DFT results

## Mg3ZnO4 (space group Pm-3m)
r2SCAN+U, scaled to measurement results
energy of Mn²⁺'s emission from r2SCAN+U: 1.66 eV

## scheelite SrWO4 (space group I4_1/a), ion: Mn2+
r2SCAN+U, scaled to measurement results
energy of Mn²⁺'s emission from r2SCAN+U: 2.32 eV